Formula, Symmetry, Functional, Remark, Result
RuCoAl, Cmcm, DFT (LDA), another spin order may be lower, magnetic moment per formula unit 1.54 μB
Ag2NiF6, P21/c, DFT-r2SCAN, -, magnetic moment 0.00 μB per formula unit
Ti2GeH, I4/mcm, DFT-r2SCAN, -, magnetic moment per formula unit 0.00 μB
Ca19Pb3HgSn6As8Se16, R-3m, r²SCAN+rVV10, -, total spin moment per formula unit 0.00 μB